First-principles data

Compound & Symmetry & Method & Result \\
\hline
Ta3NbN5 & Cm, No. 8 & DFT (PBEsol) & calculated electronic band gap 0.0 eV \\
Rb2PbCe2S6 & C2/m, No. 12 & r2SCAN+rVV10 & energy above hull (E_hull) 41 meV/atom; cohesive energy 4.57 eV/atom; density 4.15 g cm⁻³; formation enthalpy with spin-orbit coupling -1.650 eV/atom \\
Ca2LaZn2Si2 & R-3m, No. 166 & r2SCAN+rVV10 & Drude plasma frequency 2.47 eV; v_F,rms 3.40 ×10⁵ m/s; figure of merit ρ_0λ 28.8 ×10⁻¹⁶ Ω m²; smallest principal plasma frequency 2.05 eV; largest principal plasma frequency 2.65 eV; resistivity × MFP along the best axis 26.0 ×10⁻¹⁶ Ω m² \\
Zr4CN3 & P63/mmc, No. 194 & r2SCAN meta-GGA & electrical resistivity at 300 K 27 μΩ·cm \\